First-principles data

HfO2 (Pca21), La on Hf's site next to Sc on Hf's site by DFT (r2SCAN) (remark: the host may rearrange around La_Hf–Sc_Hf(0)) => (0/2-) level relative to the valence band maximum 0.50 eV